DFT results

Within HSE06 + SOC, conduction electrons in CNTh (C2/m) is found to have a S (900 K, doping 1e+18 cm⁻³) of -748 uV/K, a S (900 K, doping 1e+19 cm⁻³) of -550 uV/K, a S (900 K, doping 1e+20 cm⁻³) of -352 uV/K and a S (900 K, doping 1e+21 cm⁻³) of -155 uV/K.
Within r²SCAN + SOC, hole carriers in NaO4Pt3 (Pm-3n) (remark: The undoped crystal's own electrons and holes change the coefficient by 10 μV/K or more up to 10²¹ per cm³ at 300 K, up to 10²¹ at 600 K and up to 10²¹ at 900 K, and the second set's often at heavier doping and lower temperature too. Those values hang on the overlap, and on giving electrons and holes the same relaxation time. r2SCAN can close a real gap) is found to have a S (900 K, doping 1e+18 cm⁻³) of 11 uV/K, a S (900 K, doping 1e+19 cm⁻³) of 11 uV/K, a S (900 K, doping 1e+20 cm⁻³) of 10 uV/K and a S (900 K, doping 1e+21 cm⁻³) of 3 uV/K.